According to r2SCAN meta-GGA, Cu2LaMg4 (P42/mnm) has a nearest neighbours (Mg–Cu) of 2.67 Å and a nearest neighbours (La–Cu) of 3.09 Å.